Calculated properties

8H-ZnS / r2SCAN meta-GGA / unit-cell volume 313.1 Å³ / number of formula units Z 8 / volume per atom 19.57 Å³
KLiBeO2 (C2/c, monoclinic) / r2SCAN meta-GGA / volume of the unit cell 202.8 Å³ / number of atoms in the cell 20
Sc5B2N7 (R3m, rhombohedral) / DFT (PBEsol) / unit cell volume (hexagonal axes, Z = 3) 499.9 Å³
YBiO4 (I41/amd) / MACE-MPA-0 (machine-learned potential) / volume of the unit cell 389.4 Å³ / number of formula units Z 4
RbTaO3 (Pm-3m, cubic) / r2SCAN meta-GGA / unit cell volume (Z = 1) 65.58 Å³
HfMoGe2 (R-3m, rhombohedral) / DFT (PBEsol) / volume of the conventional unit cell (hexagonal axes) 212.9 Å³ / number of atoms in the cell 12
KLiSeO4 (Imm2, orthorhombic) / r2SCAN meta-GGA / unit cell volume (14 atoms) 258.1 Å³
YbH4P2 (I4_1/amd, tetragonal) / DFT (PBEsol) / conventional cell volume (28 atoms) 432.3 Å³ / volume per atom 15.44 Å³